{"formula": "InAu₆Ca", "sg": "Amm2, orthorhombic", "xc": "r2SCAN meta-GGA", "avg. Im ε_inter for λ from 800 to 2500 nm": 51}
{"formula": "SnBa₃Te₄", "sg": "P4/mmm, tetragonal", "xc": "r²SCAN+rVV10", "main component V_zz of the EFG tensor at Sn [×10²¹ V/m²]": -2.73, "Sn quadrupolar asymmetry parameter η_Q": 0.00}
{"formula": "CsRb2AlS3", "sg": "C2/m", "xc": "r²SCAN+rVV10 shifted to the HSE06 gap", "threshold energy for direct absorption of 1 per micrometer [eV]": 4.35, "calculated absorption onset relative to the band gap [eV]": 0.49, "threshold energy for direct absorption of 10 per micrometer [eV]": 4.63, "α_dir(589 nm) [per μm]": 0.00, "ideal PCE at 0.5 μm absorber thickness (direct transitions only) [%]": 0.0}
{"formula": "Zr3Cu4Ge2", "sg": "P-62m", "xc": "r2SCAN meta-GGA", "G [GPa]": 78.8, "Young modulus [GPa]": 200, "Poisson's ratio ν": 0.27, "mass per unit volume [g/cm3]": 7.85, "bulk modulus under hydrostatic loading [GPa]": 145, "Ranganathan–Ostoja-Starzewski anisotropy index": 0.43}
{"formula": "CaSiSeO6", "sg": "P312", "xc": "SevenNet-l3i5 (machine-learned potential)", "remark": "without LO-TO splitting", "highest optical phonon frequency at Γ [cm^-1]": 725}
{"formula": "Zr3RhPd2", "sg": "Cmmm", "xc": "r2SCAN meta-GGA", "interband contribution to ε_2 at 0.5 eV": 97, "interband contribution to ε_2 at 0.75 eV": 56, "interband contribution to ε_2 at 1 eV": 36, "interband contribution to ε_2 at 1.25 eV": 25, "interband contribution to ε_2 at 1.5 eV": 19, "interband contribution to ε_2 at 2 eV": 11}
{"formula": "CsC₈ (cesium graphite)", "sg": "P6/mmm, hexagonal", "xc": "r2SCAN meta-GGA", "electron-phonon coupling strength": 0.38, "proportion of the total e-ph coupling strength λ carried by the three lowest-lying branches [%]": 30, "superconducting T_c [K]": 0.22, "superconducting critical temperature T_c (anisotropic calculation) [K]": 0.35, "Tc (McMillan) [K]": 0.55, "Tc (Allen-Dynes) [K]": 0.56}
{"formula": "Al₄In₂P₅Sb", "sg": "P3m1, trigonal", "xc": "PET-MAD-S 1.6 (machine-learned potential)", "cell volume per atom [Å³ per atom]": 24}
{"formula": "wurtzite-stannite CZTS", "case": "Ta-on-Sn substitution, 1 in 4", "xc": "GAM", "cell spin magnetic moment [Bohr magnetons]": 0.927, "maximum atom-resolved spin moment [Bohr magnetons]": 0.621}
{"formula": "C₅H₉Cl₂N₃", "sg": "P2₁/c, monoclinic", "xc": "r²SCAN+rVV10", "calculated min. direct gap [eV]": 3.30}
{"formula": "Cd₂BaAs₂", "sg": "I4/mmm, tetragonal", "case": "carriers: both", "xc": "HSE06 with spin-orbit coupling where it matters, at 300 K", "electron density-of-states effective mass (HSE06) [m_e]": 0.43, "HSE06 density-of-states hole mass m_dh [m_e]": 0.32}
{"formula": "Pd₂La", "sg": "P6/mmm, hexagonal", "xc": "r2SCAN meta-GGA", "interband contribution to ε_2 at 0.5 eV": 15, "interband contribution to ε_2 at 0.75 eV": 19, "interband contribution to ε_2 at 1 eV": 15, "interband contribution to ε_2 at 1.25 eV": 15, "interband contribution to ε_2 at 1.5 eV": 14, "interband contribution to ε_2 at 2 eV": 21}